Simulation summary

cubic Y-Ag-In compound YAg₂In [Fm-3m] by r2SCAN → interband ε2 (0.5 eV) 16, interband ε2 (0.75 eV) 12, interband ε2 (1 eV) 22, interband ε2 (1.25 eV) 23, interband ε2 (1.5 eV) 20, interband ε2 (2 eV) 24
defect chalcopyrite HgGa2Se4 [I-4] by HSE06 → calculated least direct gap 1.86 eV; vs experimental value: smallest direct gap = 1.95 eV (thiogallate, 300 K, optical)
tetragonal La₂Y₂CBi₂ [I4/mmm] by r2SCAN+rVV10 → electrons per atom (filled shells, Bi 6s) 1.6, band centre from the Fermi level (filled shells, Bi 6s) -11.34 eV, electrons per atom (filled shells, Bi 6p) 3.7, band centre from the Fermi level (filled shells, Bi 6p) -2.90 eV
orthorhombic La-Co-Bi compound La₃CoBi [Pnma] by r2SCAN+rVV10 → mean Bader basin volume (La) 26.6 Å³, mean Bader basin volume (Co) 26.3 Å³, mean Bader basin volume (Bi) 44.3 Å³
L12 MnZn₃ [Pm-3m], double counting: fixed, bands: r2scan, kelvin: 600 by r2SCAN+DMFT at 600 K with a fixed double counting → magnetic ions' share of the states at the poorer edge of the gap by DMFT, taken as 0 if there is no gap or a wide band sets it 0.00 %
tetragonal Zn₂GeSe₄ [I-42m] by a thermal average over PBEsol's bands (fitted to HSE06's, with spin-orbit coupling) → holes' conductivity mass on HSE06's bands 0.914 mₑ
hexagonal titanium tantalum aluminum carbide TiTaAlC [P6₃mc] by BEEF-vdW → density of states within about 0.2 eV of the Fermi level 0.352 states/eV per atom
orthorhombic Mg-Ni-Ir compound MgNiIr [Imma] by r2SCAN → interband ε2 (0.5 eV) 98, interband ε2 (0.75 eV) 73, interband ε2 (1 eV) 49, interband ε2 (1.25 eV) 44, interband ε2 (1.5 eV) 39, interband ε2 (2 eV) 25
trigonal YRhTeO₆ [P-31c] by r2SCAN → vibrational free energy (50 K) 72 meV/atom, vibrational free energy (100 K) 71 meV/atom, vibrational free energy (200 K) 64 meV/atom, vibrational free energy (298 K) 49 meV/atom, vibrational free energy (600 K) -29 meV/atom, vibrational free energy (1000 K) -189 meV/atom
orthorhombic YFe₂SiC [Cmcm] by r2SCAN → formation energy -0.4 eV/atom
P-4m2 AlInP2(100) [zincblende (110)] on Pnma SrTa2O6(001), fit 4 by r2SCAN+rVV10 with HSE06 band edges → valence offset (film less substrate) 3.32 eV, conduction offset (film less substrate) 0.701 eV
monoclinic (H₃O)₂SO₄·6H₂O [Cc] by r2SCAN+rVV10 → energy above hull 1 meV/atom, cohesive energy 3.68 eV/atom, density 1.46 g/cm³
monoclinic La-Y-Co compound La₃Y₂Co₂ [C2/m] by r2SCAN → elastic constant (C11) 51.0 GPa, elastic constant (C12) 27.5 GPa, elastic constant (C13) 25.3 GPa, elastic constant (C22) 73.5 GPa, elastic constant (C23) 23.8 GPa, elastic constant (C33) 51.5 GPa
cubic Sb₂O₃ [Fd-3m] by BEEF-vdW → lattice constant a 11.766 Å; vs experimental value: a = 11.16 Å (D6_1 (cubic), diffraction)
orthorhombic La-Mg-Zn compound La₅MgZn₆ [Immm] by r2SCAN → bulk modulus 45 GPa
orthorhombic Ni-In-Sn compound Ni₂InSn₂ [Pmmn] by r2SCAN → interband ε2 (0.5 eV) 47, interband ε2 (0.75 eV) 47, interband ε2 (1 eV) 42, interband ε2 (1.25 eV) 37, interband ε2 (1.5 eV) 31, interband ε2 (2 eV) 23
orthorhombic barium iridium silicide BaIr₂Si₂ [Fddd] by r2SCAN → reflectance (450 nm) 36 %, reflectance (550 nm) 37 %, reflectance (633 nm) 31 %, reflectance (650 nm) 31 %
Sm3Os2O10 [P-1] by r2SCAN (remark: 4f levels left out) → states at Fermi level with spin-orbit coupling 0.21 per eV per atom
rhombohedral GeSi₈C [R3m], -4.5% uniaxial strain along [11-20], other dimensions held by PBEsol → calculated band gap 0.0 eV
Ag3RuF6 [P21/c] by r2SCAN → Curie temperature 0.81 K, mean field temperature 1.1 K, Curie Weiss temperature 1.1 K, magnon bandwidth 1.0 meV, spin wave stiffness 2.7 meV Å², exchange stiffness 0.01 pJ/m
cubic Ag-La compound AgLa [Pm-3m] by HSE06 → density of states within about 0.2 eV of the Fermi level 0.599 states/eV per atom, mean Fermi velocity 7.124 10⁵ m/s
orthorhombic MgSb₂S₄ [Pbam], (310)-oriented surface by r2SCAN+rVV10 (remark: perhaps lowered by a distortion) → surface energy 0.2 J/m2
triclinic C₁₂H₁₀Eu₂O₁₆ [P-1] by r2SCAN+rVV10 → effective density of valence states at 300 K 2.2e+20 per cm³, distance to the next valence band of its spin 0.05 eV, distance to the valence top of the other spin 0.07 eV
monoclinic Cs₂Ga₂TeS₃ [Cm] by HSE06 → calculated band gap 3.4 eV